NaBr·2H2O (P21/c), (001) surface, ending in H over H, O, H (out of BrHO), H, BrO (out of BrHO) and Na, from the bulk band edges | r2SCAN+rVV10 | surface electron affinity: 2.15 eV
F-43m CuBr(100)/F-43m GaP(100) heterointerface, lattice match 2 | r2SCAN+rVV10 with dielectric-dependent hybrid r2SCAN band edges (remark: not checked against measurements) | valence-band offset (CuBr minus GaP): 0.10 eV | conduction-band offset (CuBr minus GaP): 0.47 eV
Cu$_2$HgPbS$_2$Se$_2$ (Fmm2, orthorhombic) | SevenNet-0 (machine-learned potential) | Voigt–Reuss–Hill shear modulus: 10.81 GPa | Young's modulus E in the Hill approximation: 30.47 GPa | VRH Poisson's ratio: 0.409 | polycrystalline longitudinal elastic wave velocity v$_l$: 3.318 km/s | aggregate shear-wave velocity V$_S$: 1.301 km/s | elastic Debye temperature θ$_D$: 151.0 K
RbCrSnSe4 (P1), P1 order with 67% unlike pairs | GGA-PBEsol | volume: 28.7 Å³ per atom
Cs$_3$Pm$_3$PaS$_8$ (cesium promethium protactinium sulfide) (R-3m, rhombohedral) | r2SCAN+rVV10 | Cs-site V$_{zz}$: -13.8 ×10²¹ V/m² | cesium electric field gradient (EFG) asymmetry parameter: 0.41 | Cs quadrupolar coupling magnitude: 1.14 MHz | highest NQR transition frequency for Cs: 0.241 MHz
Rb2BiF7 (C2/c) | r2SCAN shifted to the HSE06 gap | absorption threshold for vertical transitions at α = 1 μm⁻¹: 4.53 eV | computed absorption onset relative to the band gap: 0.23 eV | absorption threshold for vertical transitions at α = 10 μm⁻¹: 4.89 eV | direct optical absorption coefficient α at λ = 589 nm: 0.00 per μm | ideal PCE at 0.5 μm absorber thickness (direct transitions only): 0.0 %
SrYInBr$_6$ (strontium yttrium indium bromide) (P-31c, trigonal) | r2SCAN+rVV10 | ab-plane effective electron mass: 1.6 m₀ | effective electron mass in the c direction: 1.1 m₀
Lu$_2$Mo$_2$C$_3$ (lutetium molybdenum carbide) (C2/m, monoclinic), +0.75% biaxial strain parallel to (001) | PET-OMat-S (machine-learned potential) | volume: 14.3 Å³ per atom
Cu-Au-Zn-Al compound CuAu$_4$Zn$_2$Al (R-3m, rhombohedral) | r²SCAN | number of electrons in occupied 3p states per Al atom: 2.9 | occupied Al 3p band center relative to the Fermi level: -4.61 eV
Ag2CuSbS4 (I-42m) | r²SCAN | % change in a per 1% change in cell volume: 0.41 | per cent change in c-axis length for a unit-cell volume change of 1 per cent: 0.19
Ac$_3$Zn$_2$CoO$_9$ (actinium zinc cobalt oxide) (P-3m1, trigonal) | HSE | computed energy gap: 0.00 eV
PdPt$_3$Sb$_8$ (palladium platinum antimonide) (R-3, rhombohedral), 121Sb Mössbauer spectroscopy | r²SCAN | average isomer shift relative to InSb: -0.49 mm/s
MnGa$_2$Cl$_4$ (manganese gallium chloride) (Pbam, orthorhombic) | r2SCAN+U+rVV10 shifted to the HSE06 gap | absorption threshold for vertical transitions at α = 1 μm⁻¹: 3.39 eV | computed absorption onset relative to the band gap: 0.14 eV | absorption threshold for vertical transitions at α = 10 μm⁻¹: 4.20 eV | direct optical absorption coefficient α at λ = 589 nm: 0.00 per μm | ideal PCE at 0.5 μm absorber thickness (direct transitions only): 1.8 %
BaAg$_2$ZnF$_8$ (barium silver zinc fluoride) (P-1, triclinic), at a temperature of 300 K | r²SCAN | phonon thermal conductivity in the a direction inside one 100 nm grain: 1.5 W/m·K | b-axis lattice thermal conductivity of a single 100 nm grain: 1.8 W/m·K | κ$_L$ along c in a single 100 nm grain: 1.3 W/m·K
C10H9BrCuNS (P-1) | HSE | computed direct band gap: 3.24 eV | computed SOC-corrected band gap: 3.19 eV
Nb$_2$GaC (niobium gallium carbide) (R3m, rhombohedral) | r²SCAN | lowest Γ-point phonon frequency excluding acoustic modes (imaginary reported as negative): 113.0 1/cm
ordered InTe$_{0.5}$S$_{0.5}$, Se$_{\mathrm{S}}$ center in a sheet, 1 of 9 replaced | HSE12 (remark: doubtful) | ionization potential: 6.32 eV
In$_2$SnSe (indium tin selenide) (I-42d, tetragonal) | r2SCAN+rVV10 | shear modulus μ: 16.9 GPa | E-modulus: 44.8 GPa | Poisson's coefficient ν: 0.33 | mass per unit volume: 5.45 g/cm³ | bulk modulus of elasticity: 42.7 GPa | universal anisotropy index A^U: 1.0
TiTeS (C2/m, monoclinic) | HSE | computed energy gap: 0.00 eV
Sr$_4$Mg$_3$F$_{14}$ (strontium magnesium fluoride) (P-62m, hexagonal) | r²SCAN (remark: without LO-TO splitting) | highest-frequency Γ mode without LO–TO splitting: 525 1/cm
GaAl$_2$C (gallium aluminum carbide) (P6$_3$/mmc, hexagonal) | r²SCAN | mass per unit volume: 4.22 g/cm³ | decomposition energy ΔE$_d$ (compound minus competing phases): 80 meV/atom | cohesive energy: 4.46 eV/atom | N(E$_F$): 0.15 per eV per atom
CdZnTe2 (R3m) | r2SCAN+rVV10 shifted to the HSE06 gap | index of refraction at 589 nm for light polarized perpendicular to the c-axis: 3.01 | refractive index for 589 nm light polarised parallel to the c-axis: 3.08
Ir$_2$AuB$_2$ (iridium gold boride) (I4/mmm, tetragonal), 193Ir Mössbauer spectroscopy | r²SCAN | Ir Mössbauer shift δ (w.r.t. Ir metal): -0.01 mm/s
ScMn2Co4Ga (P4/mmm) | revTPSS (remark: the magnetic order is undecided) | net magnetic moment μ: 1.05 μ_B/atom